tetragonal AuRh₂Ti₃ (space group P4/mmm)
functional: DFT-r2SCAN
optical dielectric constant (real part, 633 nm): -3.0
ε_2 at 633 nm: 17

HfSi on CdS(0001)
functional: r2SCAN with HSE06 band edges
remark: this method failed a lab check: a barrier's change between two contacts on one III–V crystal; this method failed a lab check: a barrier's change between two nitrides or other such compounds on Si or Ge
n-type barrier height: 0.45 eV
p-type barrier height: 1.71 eV

tetragonal PdBi₂O₄ (space group P4/ncc)
functional: r2SCAN + SOC
remark: The undoped crystal's own electrons and holes change the coefficient by 10 μV/K or more up to 10¹⁹ per cm³ at 300 K, up to 10²⁰ at 600 K and up to 10²⁰ at 900 K, and the second set's often at heavier doping and lower temperature too. Those values hang on the gap, and on giving electrons and holes the same relaxation time. r2SCAN usually makes a gap too narrow. HSE06 gives these bands a gap of 1.43 eV
intrinsic S at 600 K: 15 μV/K
intrinsic S at 900 K: 8 μV/K

orthorhombic Mn₂Zr₃Ge₃ (space group Cmcm)
functional: DFT-r2SCAN
formation energy per atom: -0.69 eV atom⁻¹

SrSbAsO6 (space group P-31m)
functional: OFR2
volume per atom: 13.6 Å^3/atom

cubic Sn₃Pb₂Ba₈Sb₃O₂₄ (space group Pm3̄m), wavelength: 555, thickness: 200
functional: DFT-r2SCAN
smallest principal plasma frequency ħω_p: 1.20 eV
middle principal plasma frequency normalised by the highest: 1
width of the transparency window above the lowest plasmon: 0.30 eV
reflectance at 555 nm: 21 %
LSPR quality factor −ε′/ε″ (λ = 555 nm): 0.00
CIE 1976 lightness (L*): 53

Ra3In2Bi4 (space group C2/m)
functional: r2SCAN+rVV10
formation energy per atom: -0.74 eV atom⁻¹

tetragonal Nb₉Ba₄O₁₆ (space group I4/mmm), (001) surface
functional: DFT-r2SCAN
E_surf: 0.61 J/m^2